* monoclinic Zr6CN5 (P2/m): PET-OMat-S (machine-learned potential) formation energy -1.69 eV per atom
* rhombohedral PtHfSe2S2 (R-3m): r2SCAN+D4 formation energy -1.12 eV per atom